Computed values

| Crystal | Symmetry | Functional | Result |
|---|---|---|---|
| rhombohedral GeHf₆C₆Sn | R3m, #160 | optB88-vdW | unit cell volume (hexagonal axes) 725.3 Å³; number of formula units Z 3; volume per atom 17.27 Å³ |
| cubic KNbO₃ | - | PBEsol | unit cell volume (5 atoms) 63.35 Å³ |